PBE gives VWN2 (No. 44) a conventional cell volume (8 atoms) of 76.07 Å³.

r2SCAN+D3(BJ)-ATM predicts that TiO2 (Fd-3m) has a conventional cell volume (24 atoms) of 579.5 Å³ and a volume per atom of 24.15 Å³.

BEEF-vdW predicts that SrPd2Zn (No. 166) has a conventional cell volume (hexagonal axes, Z = 3) of 272.6 Å³.

HSE06 gives Pd5GaP (No. 123) a conventional cell volume (Z = 1) of 102.8 Å³.

PBE predicts that Ga3PO7 (No. 160) has a conventional cell volume (hexagonal axes) of 379.9 Å³ and a number of formula units Z of 3.

r2SCAN gives Li2SrGeS4 (No. 121) a conventional cell volume (16 atoms) of 337.0 Å³.

r2SCAN predicts that tetragonal Sr2MgWO6 has a conventional cell volume of 247.3 Å³, a number of atoms in the cell of 20 and a volume per atom of 12.36 Å³.

r2SCAN+rVV10 predicts that Na2LiInI6 (No. 146) has a conventional cell volume (hexagonal axes, Z = 3) of 1067 Å³.

rev-vdW-DF2 predicts that LuNiGa2S5 (No. 156) has a conventional cell volume of 184.5 Å³ and a number of formula units Z of 1.

PBEsol gives V3Te (No. 223) a conventional cell volume (8 atoms) of 114.2 Å³.

r2SCAN predicts that LaZnGa (Pnma) has a conventional cell volume of 270.0 Å³ and a number of formula units Z of 4.

optPBE-vdW predicts that Rb2BiSbO4 (No. 5) has a conventional cell volume of 345.5 Å³ and a number of atoms in the cell of 16.

r2SCAN predicts that NiCu5 (Cmmm) has a conventional cell volume (12 atoms) of 134.6 Å³ and a volume per atom of 11.22 Å³.

r2SCAN gives Rb2AgTaO4 (No. 123) a conventional cell volume of 132.1 Å³ and a number of formula units Z of 1.

PET-OMAD-S+D3(BJ) (machine-learned potential) predicts that ordered Hf0.5Ti0.5O2 (No. 216) has a conventional cell volume of 637.6 Å³ and a number of atoms in the cell of 24.

PET-OMat-S (machine-learned potential) gives AgCl (No. 186) a conventional cell volume (4 atoms) of 110.6 Å³ and a volume per atom of 27.64 Å³.

r2SCAN predicts that In (No. 64) has a conventional cell volume of 231.0 Å³ and a number of atoms in the cell of 8.

r2SCAN predicts that Ba3BN3 (No. 123) has a conventional cell volume of 147.7 Å³, a number of atoms in the cell of 7 and a volume per atom of 21.10 Å³.

r2SCAN gives TcCo3 (No. 194) a conventional cell volume of 90.80 Å³ and a number of formula units Z of 2.

HSE06 gives Sc3Pd2Al4 (No. 174) a conventional cell volume (Z = 1) of 160.8 Å³.

PET-OMat-S (machine-learned potential) predicts that ZrTi2NiSi4 (Pm) has a conventional cell volume of 119.6 Å³ and a number of formula units Z of 1.

r2SCAN gives ScRh2Ge (No. 63) a conventional cell volume of 248.2 Å³ and a number of atoms in the cell of 16.

PET-OMat-S (machine-learned potential) gives Sn2Ge3Si3 (No. 160) a conventional cell volume (hexagonal axes) of 608.8 Å³ and a number of formula units Z of 3.

PBE gives CaTiO2S (P3m1) a conventional cell volume of 71.15 Å³ and a number of atoms in the cell of 5.